Computed values

When NaMg4Os2H13 (P6_3/mmc, no. 194) is calculated with r²SCAN shifted to the HSE06 gap, the long-wavelength refractive index is 2.05, the electronic dielectric constant is 4.19, the n at 589 nm is 2.09, the Δn(λ → ∞) is 0.042, the birefringence Δn at 589 nm is 0.047 and the Abbe number V_d is 32.
We ran HSE on a (100)-oriented surface of Rb2HOBr (P2_1/m, no. 11) (d_slab = 13.1 Å) and found that its E_vac − E_VBM is 5.27 eV.